First-principles data

PbSrZr2O6 (space group Amm2) | GGA-PBEsol | unit-cell volume (Z = 2): 285.7 Å³
MgIr2Si (space group Fm-3m) | r²SCAN | unit cell volume: 213.9 Å³ | number of formula units Z: 4 | volume per atom: 13.37 Å³
Si2GeSn (space group P-4m2) | GFN1-xTB (tight binding) | volume of the unit cell (4 atoms): 99.77 Å³ | volume per atom: 24.94 Å³
rocksalt lutetium monoselenide | PET-OMat-S (machine-learned potential) | cell volume: 179.1 Å³ | number of atoms in the cell: 8